Calculated properties

At the DFT-r2SCAN level, a Pt3V2S8(010) slab (space group Pbam, No. 55) (terminated by S over Pt and S, from the bulk band edges) shows a surface electron affinity χ of 5.2 eV.
At the DFT-HSE06 level, the (10-11) surface of Ag3NSeO3 (space group R3c) (ending in half a plane of O over AgNO, from the bulk band edges) shows a surface electron affinity χ of 4.6 eV.
At the DFT-HSE06 level, the (01-12) surface of Ca2Hf7O16 (space group R-3) (ending in O over O, O, Hf and Ca, from the bulk band edges) shows a surface electron affinity χ of 1.9 eV.
At the DFT-r2SCAN level, the (101) surface of cesium tellurate (Cs2TeO4) (space group Pnma, No. 62) (terminated by 2 O over Cs, from the bulk band edges) shows a surface electron affinity χ of 2.6 eV.
At the DFT-HSE06 level, a clinopyroxene CaMnSi2O6(110) slab (terminated by O over Mn, from the bulk band edges) shows a surface electron affinity χ of 1.9 eV.
According to r²SCAN+D3(BJ)-ATM, a free-standing 2D crystal of TiSn2Pt2Se10 (space group C2/m, No. 12) (2 layers) has a surface electron affinity χ of 5.4 eV.
At the DFT (LDA) level, a Na2MgSnSe4(100) slab (space group I-4, No. 82) (13.8 Å film) shows a surface electron affinity χ of 4.2 eV.
At the DFT-HSE06 level, F on the O site (F_O) (next to 2 Mn and 1 Pd) in a sheet of MnPdO4 (1 in 24) (remark: not the ground state) shows an electron affinity χ of 6.0 eV.
According to DFT-HSE06, a CaZn2F6(11-20) slab (space group P-31m, No. 162) (terminated by 2 F over F, from the bulk band edges) has a surface electron affinity χ of 2.8 eV.
According to DFT-r2SCAN, a Zn3Sn2O7(100) slab (space group Cmc21, No. 36) (terminated by ZnO over O, from the bulk band edges) has a surface electron affinity χ of 4.8 eV.
According to PBE0@PBE, a sheet of 6H-PbI2 (space group P3m1) (3 layers) has a surface electron affinity χ of 3.4 eV.
At the r²SCAN+U level, the (110) surface of Rb2NaCoF6 (space group Immm) (ending in half a plane of Rb over F, from the bulk band edges) shows a surface electron affinity χ of 3.5 eV.
According to DFT-r2SCAN, a ScVO2(SeO3)2(011) slab (space group P21/c, No. 14) (terminated by a half-occupied layer of O over Se, O, O, a half-occupied layer of O and ScO, from the bulk band edges) has a surface electron affinity χ of 4.7 eV.
According to DFT-HSE06, an ordered CuAlTe1.5S0.5(11-1) slab (space group C2, No. 5) (terminated by CuAlTeS over Al, from the bulk band edges) has a surface electron affinity χ of 3.5 eV.
According to DFT-r2SCAN, the (101) surface of sodium perrhenate (NaReO4) (space group I41/a, No. 88) (terminated by Na over O, from the bulk band edges) has a surface electron affinity χ of 3.4 eV.
According to DFT-HSE06, an ordered ZnTe0.8S0.2(010) slab (space group Imm2, No. 44) (terminated by Te over Zn and Zn, from the bulk band edges) has a surface electron affinity χ of 3.5 eV.